Compound; Space group; System; Method; Surface ionization potential (semilocal DFT) [eV]; Surface semi-local DFT electron affinity (EA) [eV]
ScInSeBr2; Pnma; (101) slab; r²SCAN+rVV10; 5.94; 4.24